Computed values

[DFT-r2SCAN] Zr₆Co₂Ir (No. 71): avg. Im ε_inter for λ from 800 to 2500 nm = 45
[DFT-r2SCAN] Sc₂Hf₂Sn₂C (No. 139): avg. Im ε_inter for λ from 800 to 2500 nm = 18